According to r²SCAN+U+rVV10, Li2Mn2Br7 [C2/m] has a magnetic moment of 0.0 μB/atom.